First-principles data

- BaIr₃Si₇ (space group R3̄c): r2SCAN heat of formation -0.49 eV per atom
- AlCr₂Na₃Se₆ (space group C2/m): r2SCAN heat of formation -1.13 eV per atom
- ISi₂Te₂ (space group P1̄): r2SCAN+rVV10 heat of formation -0.13 eV per atom
- CoSbTh (space group F4̄3m): r2SCAN heat of formation -0.69 eV per atom